Computed values

DFT-r2SCAN gives monoclinic Hf-Mn-Ga compound Hf3Mn2Ga4 [C2/m] a formation energy of -0.42 eV/atom.